Formula & Space group & Case & Theory & Remark & Result \\
\hline
Cs2Tl2PtO6 & C2/m & - & DFT (r2SCAN) & - & energy separation between the two highest valence bands 0.01 eV \\
lutetium nickel oxide Lu2Ni2O7 & Fd-3m & - & DFT (r2SCAN) & - & net spin moment 0.0 μB/atom \\
W-Pt-Al compound WPt9Al2 & P4/mmm & - & DFT (r2SCAN) & - & bulk modulus K 255 GPa \\
W3Ta8Mo & Immm & at 4 GPa & DFT (r2SCAN) & - & frequency of the lowest Γ-point optical mode (negative values denote imaginary frequencies) 104.3 1/cm \\
manganese nickel platinum antimonide Mn2NiPtSb2 & R3m & - & DFT (r2SCAN) & - & single-crystal elastic constant C11 171 GPa; single-crystal elastic constant C12 84.6 GPa; single-crystal elastic constant C13 83.0 GPa; single-crystal elastic constant C33 183 GPa; single-crystal elastic constant C44 42.9 GPa; single-crystal elastic constant C14 -8.0 GPa \\
NaAuO2 & Cmcm & - & DFT (r2SCAN) & - & bulk modulus K 50 GPa \\
C3 N6 Sc2 & R-3c & point defect Mg(Sc) & r²SCAN with HSE06 band edges & further charges may be stable & transition level ε(0/1−) measured from the VBM 1.01 eV; transition level ε(0/1−) measured down from the CBM 3.66 eV \\
Cu-Ag-Sn-In compound Cu3Ag3Sn2In2 & Pm & - & PET-OMat-S (machine-learned potential) & without LO-TO splitting & highest optical phonon frequency at Γ 171 1/cm \\